First-principles data

r2SCAN+rVV10 with HSE06 band edges run on Ia-3 Ho2O3(110) on Ia-3 Dy2O3(110) (remark: 4f levels left out) finished: valence offset (film less substrate) = -0.04 eV, conduction offset (film less substrate) = 0.01 eV
r2SCAN+rVV10 run on F-43m GaAs(110) on I-42d ZnSiAs2(110) (remark: not checked against measurements) finished: valence offset (film less substrate) = 0.09 eV, conduction offset (film less substrate) = -0.31 eV
r2SCAN+rVV10 run on CuInSe₂ (110)/CuInS₂ (110) interface finished: valence offset (film less substrate) = 0.20 eV [experiment: the interface of CuInS2 with CuInSe2: valence band offset 0.87 eV (in size, core-level XPS)]
r2SCAN+rVV10 with HSE06 band edges run on Sb₂Te₂Se (0001)/SnF₃ (111) interface finished: valence offset (film less substrate) = 2.42 eV, conduction offset (film less substrate) = -1.34 eV
r2SCAN+rVV10 with HSE06 band edges run on AlInAs₂ (112) [zincblende (110)]/InSb (110) interface finished: valence offset (film less substrate) = -0.398 eV, conduction offset (film less substrate) = 0.912 eV
r2SCAN+rVV10 with HSE06 band edges run on In₂O₃ (110)/K₂S (110) interface finished: valence offset (film less substrate) = -1.06 eV, conduction offset (film less substrate) = -1.81 eV
r2SCAN+rVV10 with HSE06 band edges run on Fm-3m MgSe(100) on Cmce P(010) finished: valence offset (film less substrate) = -0.949 eV, conduction offset (film less substrate) = 1.20 eV
r2SCAN+rVV10 with HSE06 band edges run on SrNb₂O₆ (101)/hexagonal CdS (101̄0) interface finished: valence offset (film less substrate) = -1.97 eV, conduction offset (film less substrate) = 0.35 eV
r2SCAN+rVV10 with HSE06 band edges run on ZnSiN₂ (010)/BAs (110) interface finished: valence offset (film less substrate) = -2.31 eV, conduction offset (film less substrate) = 0.814 eV
r2SCAN+rVV10 with HSE06 band edges run on F-43m InAs(100) on P63/mmc YCuO2(11-22) finished: valence offset (film less substrate) = 1.03 eV, conduction offset (film less substrate) = -2.61 eV
r2SCAN+rVV10 with HSE06 band edges run on SrNb₂O₆ (010)/Cu₂SiSe₃ (010) interface finished: valence offset (film less substrate) = -3.04 eV, conduction offset (film less substrate) = 0.0608 eV
r2SCAN+rVV10 with HSE06 band edges run on R-3m KLaO2(10-14) on I-42d AgGaTe2(110) finished: valence offset (film less substrate) = -2.06 eV, conduction offset (film less substrate) = 2.01 eV
r2SCAN+rVV10 with HSE06 band edges run on Pnma YCuS2(100) on P21/c ZrO2(111) finished: valence offset (film less substrate) = 2.45 eV, conduction offset (film less substrate) = -0.10 eV
r2SCAN+rVV10 with HSE06 band edges run on AgScSe₂ (101̄0)/Sb₂Te₃ (0001) interface finished: valence offset (film less substrate) = -0.426 eV, conduction offset (film less substrate) = 0.713 eV
r2SCAN+rVV10 with HSE06 band edges run on C2/m HgCdO2(010) on P-1 In4Sn3O12(01-1) finished: valence offset (film less substrate) = 1.20 eV, conduction offset (film less substrate) = 0.269 eV
r2SCAN+rVV10 with HSE06 band edges run on AlInAs₂ (001) [zincblende (100)]/NiO (100) interface finished: valence offset (film less substrate) = 1.49 eV, conduction offset (film less substrate) = -1.74 eV
r2SCAN+rVV10 with HSE06 band edges run on Cmc21 Rb2S3(110) on Fd-3m Si(100), fit 2 finished: valence offset (film less substrate) = -0.631 eV, conduction offset (film less substrate) = 0.648 eV
r2SCAN+rVV10 with HSE06 band edges run on GaAs (110)/KCl (100) interface finished: valence offset (film less substrate) = 2.96 eV, conduction offset (film less substrate) = -2.33 eV
r2SCAN+rVV10 with HSE06 band edges run on InGaAs₂ (001) [zincblende (100)]/cubic CdSe (100) interface, fit 4 (remark: not checked against measurements) finished: valence offset (film less substrate) = 0.63 eV, conduction offset (film less substrate) = -0.20 eV
r2SCAN+rVV10 with HSE06 band edges run on cubic CdS (110)/CuBr (110) interface (remark: not checked against measurements) finished: valence offset (film less substrate) = -0.91 eV, conduction offset (film less substrate) = -0.99 eV
r2SCAN+rVV10 with HSE06 band edges run on KBr (100)/CuInS₂ (110) interface, fit 2 finished: valence offset (film less substrate) = -2.07 eV, conduction offset (film less substrate) = 2.26 eV
r2SCAN+rVV10 with HSE06 band edges run on Ge (111)/UO₂F₂ (0001) interface finished: valence offset (film less substrate) = 3.04 eV, conduction offset (film less substrate) = -0.59 eV
r2SCAN+rVV10 with HSE06 band edges run on SrMg₂Bi₂ (0001)/PbTe (111) interface, fit 3 finished: valence offset (film less substrate) = 0.859 eV, conduction offset (film less substrate) = 1.04 eV
r2SCAN+rVV10 with HSE06 band edges run on AlSb (110)/trigonal SiO₂ (011̄1) interface finished: valence offset (film less substrate) = 3.94 eV, conduction offset (film less substrate) = -2.37 eV